Calculated properties

| Formula | Space group | System | Method | Remark | Result | lab value |
|---|---|---|---|---|---|---|
| (21$\bar{3}$1) Ta6 W1 surface | R$\bar{3}$, No. 148 | - | r2SCAN+rVV10 | - | work function φ 4.94 eV | - |
| Bi1 I2 La1 O2 | P4mm, No. 99 | - | r2SCAN+D3(BJ) | without LO-TO splitting | highest Γ-point phonon frequency 454 1/cm | - |
| Mo2 Zn1 | - | slab model of the (10$\bar{1}$0) surface, ~12 Å thick ({211} of the parent cubic lattice), outermost Mo replaced by Nb | DFT (PBEsol) | - | net magnetic moment μ 0.01 μB/atom | - |
| In1 Rh1 Sc4 Zn2 | R$\bar{3}$m, No. 166 | - | r2SCAN meta-GGA | - | C11 155 GPa; C12 71.8 GPa; C13 45.7 GPa; C33 190 GPa; C44 40.3 GPa; C14 -14.8 GPa | - |
| Sn1 Ti3 | Pm$\bar{3}$m, No. 221 | - | r2SCAN meta-GGA | - | rigidity modulus 48.8 GPa; tensile modulus 127 GPa; Poisson's ratio ν 0.30; crystallographic density D$_x$ 5.91 g/cm3; modulus of hydrostatic compression 109 GPa; universal elastic anisotropy index 2.4 | Sn1 Ti3 (P63/mmc): density 6 g/cm³ |
| Ag1 Rh3 Sb4 Sr2 | P$\bar{4}$m2, No. 115 | - | r2SCAN meta-GGA | - | lightness in the CIE L*a*b* color space 72; a* (CIELAB colour) 1; CIE b* 19; C*$_{ab}$ 19 | - |
| Ba2 Ga2 Zn3 | C2/m, No. 12 | - | r2SCAN meta-GGA | - | resistivity × MFP, worst axis 66.7 ×10⁻¹⁶ Ω m²; spin polarization of the current 3 % | - |
| (100) Pt1 Si2 Zr2 surface | P4/mbm, No. 127 | 12.7 Å slab | HISS+SOC | doubtful: it includes the strain energy of another functional's geometry | surface energy per unit area 2.12 J/m2 | - |